Calculated properties

Task: estimate the LAK result for PtPd2Ga [P4/mmm].
Answer: conventional cell volume 62.75 Å³ and number of atoms in the cell 4

Task: estimate the r2SCAN result for Rh2O3(II)-type diindium trioxide.
Answer: conventional cell volume 246.8 Å³, number of atoms in the cell 20 and volume per atom 12.34 Å³

Q: What does EAM (force field) give for Fe3Co3Pt2 [Fmmm]?
A: The unit-cell volume (Z = 4) is 379.5 Å³.

Task: estimate the SevenNet-l3i5 (machine-learned potential) result for C15 CaPd2 [Fd-3m].
Answer: volume of the conventional unit cell 466.2 Å³ and number of formula units Z 8

Task: estimate the r2SCAN result for Ti3SiB4 [P-6m2].
Answer: conventional cell volume (8 atoms) 82.00 Å³

Task: estimate the r2SCAN result for orthorhombic CoZnGe [Imm2].
Answer: unit cell volume 252.9 Å³ and number of atoms in the cell 18

Q: What does r²SCAN+rVV10 give for cubic LaCuO3?
A: The cell volume V is 56.10 Å³ and the number of atoms in the cell is 5.

Task: estimate the OFR2 result for cubic Ti6AlInN2 [Fm-3m].
Answer: unit cell volume (40 atoms) 565.2 Å³

Q: What does PBE give for orthorhombic thallium bismuth diselenide (TlBiSe2) [Amm2]?
A: The unit cell volume (Z = 2) is 265.5 Å³.

Task: estimate the PBEsol result for hexagonal Ru9Mo [P-6m2].
Answer: cell volume 135.0 Å³, number of formula units Z 1 and volume per atom 13.50 Å³

Q: What does PBEsol give for CdZn3S3Se [R3m]?
A: The conventional cell volume (hexagonal axes, 24 atoms) is 417.7 Å³.

Task: estimate the PBE result for one-dimensional long-period superstructure PdCu3 [P4/mmm].
Answer: unit cell volume 360.9 Å³ and number of formula units Z 7

Q: What does LDA give for Co2MnIn [Fm-3m]?
A: The cell volume is 197.0 Å³, the number of atoms in the cell is 16 and the volume per atom is 12.31 Å³.

Q: What does HSE06 give for Cd4SeS3 [R3m]?
A: The cell volume (hexagonal axes) is 632.2 Å³ and the number of atoms in the cell is 24.

Task: estimate the r²SCAN+rVV10 result for orthorhombic Au2GeTe3 [Cmc21].
Answer: unit cell volume 717.4 Å³ and number of atoms in the cell 24

Q: What does PBEsol+D3(BJ) give for cubic Sr3PBi [Pm-3m]?
A: The volume of the unit cell is 177.3 Å³ and the number of atoms in the cell is 5.